We ran GFN1-xTB (tight binding) on In2AsP [P4/mmm] and found that its cell volume is 78.64 Å³ and its number of atoms in the cell is 4.

We ran r2SCAN+U on Cd2CoTeO6 [P2_1/c] and found that its cell volume is 232.0 Å³, its number of formula units Z is 2 and its volume per atom is 11.60 Å³.

We ran N12 on Sr2SnS3Se [Ama2] and found that its cell volume (28 atoms) is 772.6 Å³ and its volume per atom is 27.59 Å³.

When ScTiSnN [P6_3mc] is calculated with r2SCAN, the cell volume is 124.3 Å³, the number of atoms in the cell is 8 and the volume per atom is 15.53 Å³.